Calculated properties

HSE06 predicts that the carbon-zinc pair (CAl–ZnAl) in α-aluminium oxide in No. 167 (remark: C_Al–Zn_Al(-6) has rearranged away from the named sites; the host may rearrange around C_Al–Zn_Al(-6); C_Al–Zn_Al(-6) may not be converged; shallow levels aren't counted) has a lowest stable charge state q_min of -6 e. r2SCAN gives Sr8Ca2Ag in Immm a ρλ along the worst axis of 102 ×10⁻¹⁶ Ω m² and a transport spin polarization of -13 %. r2SCAN predicts that CF₅La₃ in No. 15 has an average QTAIM charge of La of 2.03 e, an average QTAIM charge of C of -1.89 e and an average QTAIM charge of F of -0.84 e. r²SCAN+rVV10 gives Hf₂O₇W in No. 2 a crystallographic density Dx of 8.90 g/cc, an energy above the convex hull of competing phases of 41 meV per atom and an energy of cohesion of 7.38 eV per atom. r2SCAN predicts that Ba4OF6 in P63mc has a V/N of 20.1 Å^3/atom. r²SCAN+rVV10 gives K2EuMgSb2 in Pmc21 a convex hull distance ΔE_hull of 1 meV per atom, an energy of cohesion of 2.79 eV per atom, a crystallographic density Dx of 4.25 g/cc and an energy of formation including the spin-orbit interaction of -0.844 eV per atom. r²SCAN+U predicts that Mn₂O₅Tb in No. 55 has a formation enthalpy of -2.69 eV per atom. r²SCAN+SOC gives holes in Ca4TiN4 in P-1 a Seebeck coefficient at 600 K and a carrier concentration of 1e+18 cm⁻³ of 728 μV/K, a Seebeck coefficient at 600 K and a carrier concentration of 1e+19 cm⁻³ of 529 μV/K, a Seebeck coefficient at 600 K and a carrier concentration of 1e+20 cm⁻³ of 334 μV/K and a Seebeck coefficient at 600 K and a carrier concentration of 1e+21 cm⁻³ of 155 μV/K. r²SCAN+rVV10 shifted to the HSE06 gap predicts that Cl₄FrTl₃ in No. 65 has an index of refraction for a-polarized light (589 nm) of 2.00, a n (E ∥ b, λ = 589 nm) of 2.01 and an index of refraction along c at a wavelength of 589 nm of 2.01. r2SCAN gives AuCaGa in No. 62 a R(450 nm) of 58 %, a R(550 nm) of 54 %, a R(633 nm) of 50 % and a R(650 nm) of 51 %. r²SCAN with HSE06 band edges gives the Ni₂In₃/F-terminated diamond(111) metal-semiconductor junction (remark: this method failed its lab check) a barrier height ΦBn of 0.71 eV and a barrier height ΦBp of 4.58 eV. r2SCAN predicts that Cu₃IrSc₄ in No. 166 has a ρλ along the worst axis of 11.8 ×10⁻¹⁶ Ω m². r2SCAN predicts that TiNiIrGa in I-4m2 has an absorptive part ε2 of the interband dielectric function averaged from 800 to 2500 nm of 31. r2SCAN gives CaMg2PtAl3Ge2 in Amm2 a R(450 nm) of 54 %, a R(550 nm) of 56 %, a R(633 nm) of 54 % and a R(650 nm) of 53 %. r²SCAN+U+rVV10 gives C₁₀H₂₂CoN₄O₁₆P₄ in No. 2 a Co–O nearest-neighbor distance of 2.06 Å. vdW-DF3-opt2 predicts that zinc-blende beryllium sulphide (+1% biaxial strain in the (001) plane) has a strain energy of 1.329 meV per atom and a ⟨σ∥⟩ (tension positive) of 1.661 GPa. r²SCAN with HSE06 band edges gives fluorine at the oxygen position (FO) in rubidium lithium molybdate in No. 9 (site 4a at 0.24 0.21 0.57, in the growth that favours it most) a formation energy with the Fermi level at midgap of 0.92 eV. r2SCAN gives CrTa₅ in No. 12 a ħω_p of 5.75 eV, a root-mean-square Fermi velocity of 4.46 ×10⁵ m/s, a product of electrical resistivity ρ and carrier mean free path λ of 6.94 ×10⁻¹⁶ Ω m², a lowest free-carrier plasma energy of 4.26 eV, a maximum plasma energy ħω_p of 7.08 eV and a product of resistivity and electron mean free path along the most favourable axis of 4.45 ×10⁻¹⁶ Ω m². LDA gives ordered KAl₀.₅Ga₀.₅Te₂ in No. 121 a frequency of the lowest Γ-point optical mode (negative values denote imaginary frequencies) of 63.28 cm-1. PBEsol predicts that lead at the indium position (PbIn) in CrInPt₆ in No. 123 (1 in 4) has a substitution energy E_sub of 1.38 eV. r²SCAN+rVV10 gives amorphous Si58Al32P10 oxide (remark: a learned potential made the glass) a Cahill-Pohl minimum thermal conductivity at 300 K of 1.1 W m-1 K-1, a Cahill–Pohl κ_min in the high-temperature limit of 1.3 W m-1 K-1, a longitudinal acoustic velocity of 6.17 km s⁻¹ and a shear wave velocity of 3.65 km s⁻¹. HSE06 gives As₄Ca₃Cu₃O₁₆ in No. 5 a maximum magnitude of the atomic-sphere moment μ(Cu) of 0.77 μB. PBEsol gives HfIr₈ in No. 139 an elastic stiffness constant C33 of 530.4 GPa, an elastic stiffness constant C44 of 242.1 GPa, a ν_VRH of 0.259, a speed of sound (longitudinal, polycrystalline) of 5.276 km s⁻¹, a transverse elastic wave velocity in the polycrystal of 3.008 km s⁻¹ and an elastic Debye temperature θD of 407.5 K. HSE06+SOC gives Cu₄Te₄Ti in No. 121 a Seebeck coefficient Sa of the undoped material at 900 K of 218 μV/K and a Seebeck tensor component Scc at 900 K without doping of -201 μV/K. r2SCAN predicts that YNiAg in Cmcm has a crystallographic density Dx of 7.43 g/cc, an energy above the convex hull of competing phases of 1 meV per atom, an energy of cohesion of 4.22 eV per atom and a total DOS at the Fermi energy of 0.67 per eV per atom. r²SCAN+rVV10 predicts that Na2LiLaBr6 in R3 has an average QTAIM charge of Na of 0.87 e, an average QTAIM charge of Li of 0.92 e, an average QTAIM charge of La of 2.02 e and an average QTAIM charge of Br of -0.78 e. r2SCAN predicts that Mo₄V₅ in No. 139 has an electronic density of states at the Fermi level N(EF) of 0.89 per eV per atom. r2SCAN predicts that Ca₃Ge₄Pd₇ in No. 12 has a Ca 3d projected DOS at the Fermi level (states/eV per Ca atom) of 0.30, a Pd 4d projected DOS at the Fermi level (states/eV per Pd atom) of 0.27, a Ge 4s projected DOS at the Fermi level (states/eV per Ge atom) of 0.043 and a Ge 4p projected DOS at the Fermi level (states/eV per Ge atom) of 0.66. r2SCAN predicts that AcAl₅Rh₂ in No. 71 has an average QTAIM charge of Ac of 1.63 e, an average QTAIM charge of Rh of -4.00 e and an average QTAIM charge of Al of 1.27 e. r²SCAN+rVV10 predicts that manganese disulfide in No. 164 has a convex hull distance ΔE_hull of 0.0 meV per atom, an energy of cohesion of 4.00 eV per atom and a crystallographic density Dx of 3.62 g/cc. In experiments on MnS2 (Pa-3), the density is 3.463 g/cm³ (specific gravity relative to water). r2SCAN predicts that AgCuSb in No. 139 has a main component Vzz of the EFG tensor at Cu of -1.92 ×10²¹ V/m², a Cu-site field-gradient asymmetry parameter of 0.75, a magnitude of the Cu quadrupole coupling constant of 10.2 MHz, a Cu NQR frequency ν_NQR (highest line) of 5.56 MHz, a main component Vzz of the EFG tensor at Ag of -1.27 ×10²¹ V/m² and an Ag-site field-gradient asymmetry parameter of 0.00. r2SCAN predicts that a Ga₃PdU₂(21-30) slab in No. 194 has a γ_surf of 1.45 J m-2.